* CaC2N2Se2 (C2/c): DFT (LDA) formation energy -0.34 eV/atom
* CrTa2O6 (C2/m, No. 12): r2SCAN+U formation energy -2.86 eV/atom
* BaAuGa3 (I4mm, No. 107): hybrid DFT (HSE06) formation energy -0.55 eV/atom
* SrZn2Al2 (I4/mmm, No. 139): TM (remark: doubtful: it includes the strain energy of another functional's geometry) formation energy -0.23 eV/atom